Simulation summary

| Crystal | Symmetry | Theory | Remark | Result |
|---|---|---|---|---|
| Lu6O42Rb8SnSr6Te7 | No. 148 | DFT-r2SCAN | - | magnetic moment 0.00 μB per formula unit |
| Fe13Mn3 | P4/mmm | AM05 | another spin order may be lower | magnetic moment 29.77 μB/formula unit |
| orthorhombic CoMnSi | - | r²SCAN+rVV10 | - | magnetic moment 3.94 μB/formula unit |
| Gd2Rh12Sb7 | No. 147 | PBE+U | another spin order may be lower | total spin moment 14.45 μB/formula unit |
| Fe2CoNi | R-3m | DFT-PBE | another spin order may be lower | total magnetic moment per formula unit 7.12 μB |
| Cu2ZnSiSe4 | Pmn21 | DFT-PBEsol | - | net magnetic moment 0.00 μB per formula unit |
| Al20LaTi2 | No. 227 | RPBE | - | magnetic moment 0.00 μB/formula unit |
| Cu2NbO3 | No. 191 | DFT-r2SCAN | - | magnetic moment per formula unit 0.00 μB |
| Ga2LiMg2 | No. 83 | DFT-PBEsol | - | total magnetic moment per formula unit 0.00 μB |
| Ca3CoMnO6 | R-3c | DFT-r2SCAN | other calculations of this phase find no net moment | net magnetic moment 6.00 μB per formula unit |
| NiO6PuRa2 | No. 225 | r²SCAN+U | - | total spin moment 4.0 μB/formula unit |
| Cd2Fe9Zn | No. 65 | rev-vdW-DF2 | doubtful; another spin order may be lower | total spin moment 9.86 μB per formula unit |